## YB₁₂(110) (Fm3̄m)/La₂Hf₂O₇(110) (Fd3̄m) interface
r2SCAN+rVV10 results
closest atomic contact across the interface: 1.44 Å
interface dipole potential: 2.67 eV

## Cu₃NbS₄(100) (P4̄3m)/ZrO₂(001) (P4₂/nmc) interface
r2SCAN+rVV10 results
closest atomic contact across the interface: 1.88 Å